crystal & space group & functional & HSE06 hydrostatic gap deformation potential ∂E$_g$/∂ln V [eV] & derivative of the minimum direct HSE06 bandgap with respect to ln V [eV] \\
\hline
CsBaSb & Pnma & HSE06 under pressure (with r2SCAN's cells and pressures) & -2.87 & -2.87 \\
HgAuF$_4$ & P-1 & HSE06 under pressure (with r2SCAN's cells and pressures) & 2.31 & 1.95 \\